DFT results

* hexagonal InPd<sub>3</sub> [P6<sub>3</sub>/mmc]: MACE-MPA-0 (machine-learned potential) bulk modulus 131 GPa
* triclinic Ti<sub>9</sub>ScN<sub>9</sub> [P-1]: r²SCAN bulk modulus 259 GPa
* cubic ZnBa<sub>2</sub>Ge [Fm-3m]: SevenNet-0 (machine-learned potential) bulk modulus 20 GPa
* trigonal GaCr<sub>6</sub>MgLiC<sub>3</sub> [P3m1]: r²SCAN bulk modulus 67 GPa
* monoclinic VNb<sub>3</sub>O<sub>8</sub> [Cm]: r2SCAN+U bulk modulus 152 GPa
* Y3CuO6 [Ia-3]: r²SCAN bulk modulus 138 GPa
* LuCo4Au [F-43m]: PBEsol bulk modulus 180 GPa
* tetragonal InB<sub>4</sub>PAs<sub>4</sub> [I-4]: PBEsol bulk modulus 118 GPa
* Sc3Mg2Zr2 [Cmmm]: r²SCAN bulk modulus 58 GPa
* orthorhombic NiRu<sub>5</sub>W<sub>2</sub> [Amm2]: MACE-MPA-0 (machine-learned potential) bulk modulus 338 GPa
* monoclinic Nb<sub>2</sub>TaTe<sub>6</sub> [C2/m]: r2SCAN+rVV10 bulk modulus 42 GPa
* tetragonal AlTi<sub>2</sub>ScC [P4/mmm]: r²SCAN bulk modulus 140 GPa
* rhombohedral TaV<sub>2</sub>WC<sub>4</sub> [R3m]: PET-OMat-S (machine-learned potential) bulk modulus 291 GPa
* hexagonal Pd<sub>3</sub>Li<sub>2</sub> [P6<sub>3</sub>/mmc]: r²SCAN bulk modulus 102 GPa
* monoclinic Fe<sub>3</sub>Mn [P2/m]: PET-OMat-S (machine-learned potential) bulk modulus 172 GPa
* orthorhombic Ca<sub>3</sub>Te<sub>2</sub>Se [Immm]: r2SCAN+rVV10 bulk modulus 45 GPa
* alpha-ErLiO<sub>2</sub>: r²SCAN bulk modulus 114 GPa
* rhombohedral ordered Cd<sub>0.2</sub>Zn<sub>0.8</sub>Se<sub>0.2</sub>Te<sub>0.8</sub> [R3m]: Stillinger-Weber (force field) bulk modulus 54 GPa
* cubic AuAgMgCa [F-43m]: r²SCAN bulk modulus 60 GPa
* hexagonal AlScCO [P6<sub>3</sub>mc]: r²SCAN bulk modulus 185 GPa
* rhombohedral ZnHf<sub>2</sub>N [R-3m]: r²SCAN bulk modulus 153 GPa
* tetragonal CeNBr [P4/nmm]: r2SCAN+rVV10 bulk modulus 43 GPa
* ZnB2O4 [I4/m]: PBEsol bulk modulus 59 GPa
* tetragonal MoCrNb<sub>4</sub>B<sub>4</sub> [P4/m]: MACE-MPA-0 (machine-learned potential) bulk modulus 298 GPa